Simulation summary

* ScNbO4 in I41/amd: PET-OMAD-S (machine-learned potential) cell volume (Z = 4) 308.8 Å³
* double perovskite Cs<sub>2</sub>AgGaBr<sub>6</sub>: DFT-LDA cell volume (Z = 4) 1159 Å³
* trigonal KTlBaCl<sub>6</sub> in P-31c: r2SCAN+rVV10 cell volume 583.2 Å³, number of formula units Z 2
* hexagonal WReC in P6<sub>3</sub>mc: r2SCAN meta-GGA cell volume 71.88 Å³, number of formula units Z 2, volume per atom 11.98 Å³
* orthorhombic Ga<sub>4</sub>Bi in Imma: r2SCAN meta-GGA cell volume 423.2 Å³, number of atoms in the cell 20
* rutile vanadium dioxide in P4<sub>2</sub>/mnm: PET-OMat-S (machine-learned potential) (remark: doubtful: it relaxed to a cell whose proportions differ from the given one's by over 8%) cell volume (Z = 2) 61.81 Å³
* tetragonal HfTi<sub>2</sub>Ta in P4/mmm: r2SCAN meta-GGA cell volume (Z = 1) 75.92 Å³
* orthorhombic In<sub>2</sub>Au<sub>4</sub>BiSb in Amm2: DFT (PBEsol) cell volume (32 atoms) 695.5 Å³